When hexagonal GaTcGd2 (#185) is calculated with PBE+U, the formation energy per atom is -0.2 eV atom⁻¹.
We ran DFT-r2SCAN on monoclinic RuPtSr2O6 (#12) and found that its mean Bader charge on strontium atoms is 1.63 e, its mean Bader charge on platinum atoms is 1.51 e, its mean Bader charge on ruthenium atoms is 1.89 e and its mean Bader charge on oxygen atoms is -1.11 e.
When orthorhombic C6H3ClN2O4 (#19) is calculated with DFT-HSE06, the calculated Eg^dir is 3.48 eV and the calculated E_gap with SO coupling is 3.30 eV.
We ran DFT-r2SCAN on rhombohedral Si5P3H (#160) and found that its formation energy per atom is -0.1 eV atom⁻¹.
We ran DFT-r2SCAN on tetragonal Pd2MgY3 (#123) and found that its elastic stiffness C11 is 114 GPa, its elastic stiffness C12 is 52.8 GPa, its elastic stiffness C13 is 54.6 GPa, its elastic stiffness C33 is 53.8 GPa, its elastic stiffness C44 is 31.0 GPa and its elastic stiffness C66 is 30.3 GPa.
When Mg6Ge2Si (Immm) is calculated with r²SCAN+rVV10, the magnetic moment per atom is 0.0 μB/atom.
We ran DFT-HSE06 on Be2Mn2Al3Rh5Se16 (P2/m) and found that its calculated E_gap is 1.3 eV.
When Mg on Tb's site in TbErAg2Se4 (Cmm2) is calculated with r²SCAN with HSE06 band edges (remark: 4f levels left out), the trap level Et − Ev (0/-) is 0.02 eV and the trap depth Ec − Et (0/-) is 1.80 eV.
When BaSrCa2Li (P4/mmm) (on the lattice of BaSrCa2Cu) is calculated with DFT-HSE06, the calculated E_gap is 0.0 eV.
We ran DFT-HSE06 on Ga on Zn's site next to a vacancy of In in InGaZnO4 (P2/m) (an ordered alloy) (remark: Ga_Zn–v_In can rearrange into a lower defect) and found that its complex binding energy for Fermi energy at mid-gap (positive = bound) is 0.96 eV and its complex binding energy for Fermi energy at the conduction band edge (positive = bound) is 0.96 eV.
We ran DFT-r2SCAN on tetragonal Ga3In4AuBa2 (#115) and found that its ⟨V_Bader⟩(Ba) is 28.1 Å3, its ⟨V_Bader⟩(Au) is 28.7 Å3, its ⟨V_Bader⟩(In) is 26.2 Å3 and its ⟨V_Bader⟩(Ga) is 24.4 Å3.
When a P-on-Cd antisite in SnCdP2 chalcopyrite is calculated with r²SCAN+rVV10 with HSE06 band edges, the PL FWHM (300 K, electron capture, initial charge +2) is 0.29 eV.